formula  symmetry  system  method  remark  result
ordered Hf<sub>0.5</sub>Zr<sub>0.5</sub>O<sub>2</sub>  Pc  W<sub>Hf</sub>-Al<sub>Hf</sub> pair, ordered alloy phase  PBE0  -  metastable transition level above valence band (-2/-3) 5.56 eV
sinoite (Si<sub>2</sub>N<sub>2</sub>O)  -  Vac<sub>N</sub> center  HSE  v_N(+3) can rearrange into a lower defect; v_N can rearrange into a lower defect  metastable transition level above valence band (+3/+2) 0.88 eV; metastable transition level below conduction band (+3/+2) 5.73 eV
monoclinic ZrO2  P21/c  Mg on Zr's site next to Sr on Zr's site  r²SCAN  the host may rearrange around Mg_Zr–Sr_Zr(-2)  metastable transition level above valence band (-1/-2) 0.44 eV; metastable transition level above valence band (-2/-3) 1.41 eV
4H-SiC  -  H<sub>i</sub>-Sc<sub>Si</sub> pair  HSE  -  metastable transition level above valence band (-1/-2) 1.52 eV; metastable transition level below conduction band (-1/-2) 1.62 eV
α-GaN  -  Ga<sub>i</sub>-Ca<sub>Ga</sub> pair  r²SCAN  -  metastable transition level above valence band (+1/0) 2.12 eV
monoclinic HfO<sub>2</sub>  P2<sub>1</sub>/c  Sc<sub>Hf</sub>-Mg<sub>Hf</sub> pair  HSE  -  metastable transition level above valence band (-1/-2) 1.84 eV; metastable transition level below conduction band (-1/-2) 3.85 eV; metastable transition level above valence band (-2/-3) 1.45 eV; metastable transition level below conduction band (-2/-3) 4.23 eV
wurtzite ZnO  P63mc  Ga on Zn's site next to Sn on Zn's site  r²SCAN  -  metastable transition level above valence band (+3/+2) 1.00 eV; metastable transition level above valence band (+2/+1) 1.04 eV
cubic Sc<sub>2</sub>O<sub>3</sub>  Ia-3  Mg<sub>Sc</sub>-F<sub>O</sub> pair  PBE0  -  metastable transition level above valence band (0/-1) 6.00 eV